Calculated properties

At the r²SCAN level, rhombohedral Tm₆UO₁₂ in R3̄, no. 148 (remark: 4f levels left out) shows an energy above the convex hull of 0.0 meV atom⁻¹ and a calculated density of 9.44 g cm⁻³.
At the r2SCAN+rVV10 level, triclinic C₁₅H₁₄BrNO₂ in P1̄, no. 2 shows an energy above the convex hull of 224 meV atom⁻¹, a cohesion energy of 5.00 eV/atom and a calculated density of 1.69 g cm⁻³.
At the r2SCAN+rVV10 level, rhombohedral LuBiTe₃ in R3m, no. 160 shows an energy above the convex hull of 23 meV atom⁻¹, a cohesion energy of 3.82 eV/atom, a calculated density of 7.57 g cm⁻³ and a formation energy E_f calculated with spin–orbit coupling (SOC) of -0.846 eV/atom.
According to r²SCAN, monoclinic Gd₂Ge₂O₇ in C2/m, no. 12 has an energy above the convex hull of 18 meV atom⁻¹, a cohesion energy of 6.01 eV/atom and a calculated density of 5.94 g cm⁻³. Measurements on Gd2Ge2O7 (phase not stated) find a density of 6.7 g/cm³.
According to r2SCAN+U, CoPO4 in P21/c has an energy above the convex hull of 72 meV atom⁻¹ and a calculated density of 3.08 g cm⁻³.
At the r²SCAN level, orthorhombic Mn₂GeS₄ in Pnma, no. 62 shows an energy above the convex hull of 0.0 meV atom⁻¹, a cohesion energy of 3.98 eV/atom and a calculated density of 3.64 g cm⁻³. Experiment gives Mn2GeS4 (Pnma) a density of 3.59 g/cm³ (olivine, X-ray density).
At the r²SCAN level, tetragonal AgFeOSe in P4/nmm, no. 129 shows an energy above the convex hull of 63 meV atom⁻¹, a cohesion energy of 4.01 eV/atom and a calculated density of 6.31 g cm⁻³.
At the r2SCAN+rVV10 level, Na3LiHf2Te6 in C2/m shows an energy above the convex hull of 2 meV atom⁻¹, a cohesion energy of 3.87 eV/atom, a calculated density of 5.86 g cm⁻³ and a formation energy E_f calculated with spin–orbit coupling (SOC) of -1.080 eV/atom.
According to r2SCAN+rVV10, C13H10FNO in P21 has an energy above the convex hull of 225 meV atom⁻¹, a cohesion energy of 5.25 eV/atom and a calculated density of 1.49 g cm⁻³.
According to r²SCAN, trigonal CaNiIO₆ in P312, no. 149 has an energy above the convex hull of 0.0 meV atom⁻¹, a cohesion energy of 4.09 eV/atom, a calculated density of 4.80 g cm⁻³ and a formation energy E_f calculated with spin–orbit coupling (SOC) of -1.299 eV/atom.
According to r²SCAN, monoclinic CsCdAsO₄ in P2₁/m, no. 11 has an energy above the convex hull of 23 meV atom⁻¹, a cohesion energy of 3.90 eV/atom and a calculated density of 5.02 g cm⁻³.
At the r²SCAN level, orthorhombic K₂MgPb in Cmcm, no. 63 shows an energy above the convex hull of 0.0 meV atom⁻¹, a cohesion energy of 1.80 eV/atom, a calculated density of 3.22 g cm⁻³ and a formation energy E_f calculated with spin–orbit coupling (SOC) of -0.260 eV/atom.